First-principles data

Cu₇Au in P6̄m2 | BLYP | DOS within ~0.2 eV of EF 0.324 states/eV per atom